Calculated properties

Within PET-OMat-S (machine-learned potential), Pb5Se2S2Te (space group Immm) is found to have a unit cell volume of 598.9 Å³, a number of formula units Z of 2 and a volume per atom of 29.95 Å³.
Within DFT (r2SCAN), C2SbSeTi4 (space group P-6m2, No. 187) is found to have a unit cell volume of 113.4 Å³ and a number of atoms in the cell of 8.
Within DFT (r2SCAN), intermetallic Pu2Pt (space group Pnma, No. 62) is found to have a unit cell volume of 305.8 Å³, a number of formula units Z of 4 and a volume per atom of 25.48 Å³.
intermetallic Ti2Nb2CoAl7 (space group Imm2, No. 44) was studied in DFT (r2SCAN), where its unit cell volume (24 atoms) equals 369.1 Å³.
the cesium calcium manganese telluride Cs2CaMn2Te4 (space group C2/m, No. 12) was studied in DFT (PBEsol), where its unit cell volume (18 atoms) equals 621.9 Å³.
Within DFT (r2SCAN), ZrO2 (zirconia) (space group Pca21, No. 29) is found to have a unit cell volume (12 atoms) of 136.9 Å³.
Within rVV10, intermetallic Re2Al (space group I4/mmm, No. 139) is found to have a unit cell volume of 88.50 Å³ and a number of formula units Z of 2.
Within vdW-DF, intermetallic AgNiSn2 (space group P-3m1, No. 164) is found to have a unit cell volume (Z = 1) of 88.30 Å³.
In4GaP2Sb3 (space group C2) was studied in DFT (PBEsol), where its unit cell volume (20 atoms) equals 465.5 Å³.
Within rVV10, ordered TiS1.5Te0.5 (space group P3m1, No. 156) is found to have a unit cell volume of 132.0 Å³, a number of atoms in the cell of 6 and a volume per atom of 22.00 Å³.
S6Sn3Te2W (space group P3m1, No. 156) was studied in rVV10, where its unit cell volume equals 291.4 Å³, its number of formula units Z equals 1 and its volume per atom equals 24.28 Å³.
Ba2BiTaO6 (space group Amm2) was studied in DFT (PBEsol), where its unit cell volume (20 atoms) equals 333.8 Å³.
Within DFT (LDA), Al2AsP (space group P-4m2, No. 115) is found to have a unit cell volume of 84.67 Å³ and a number of formula units Z of 1.
CeNaP2Se6 (space group P21/c, No. 14) was studied in HSE06+D3, where its unit cell volume equals 962.8 Å³ and its number of atoms in the cell equals 40.
intermetallic VNi5 (space group P-62m, No. 189) was studied in PET-OMat-S (machine-learned potential), where its unit cell volume (Z = 1) equals 66.18 Å³.
ordered EuIn1.5Al0.5 (space group P3m1, No. 156) was studied in DFT (r2SCAN), where its unit cell volume (6 atoms) equals 161.4 Å³.